Calculated properties

HfMoC₂ in R3m, #160, He interstitial
functional: r2SCAN
binding energy Eb of one inserted He atom: -3.78 eV
V(host + one He atom) − V(host): 3.9 Å3
ΔM_tot of the cell on adding one He atom: 0.00 μ_B

orthorhombic CaTiO₃(001)/tetragonal InGaP₂(100) [zincblende (110)] heterointerface
functional: r²SCAN+rVV10 with HSE06 band edges
valence band offset ΔEv (positive if lower in InGaP₂): -3.13 eV
conduction band offset ΔEc (positive if lower in InGaP₂): -0.98 eV

K2GeTeS2 in C2/m
functional: r²SCAN + SOC
r2SCAN band gap with spin-orbit coupling: 1.56 eV

Pnma NiSi(001) on Ia-3 In2O3(100)
functional: r²SCAN+rVV10 with HSE06 band edges
remark: this method failed a lab check: a barrier's change between two metals on one substrate
n-type SBH: -0.21 eV
p-type SBH: 2.82 eV